Simulation summary

Ba2TiSnO6 (Fm-3m) by mBEEF => mean atomic volume 13.5 Å3/atom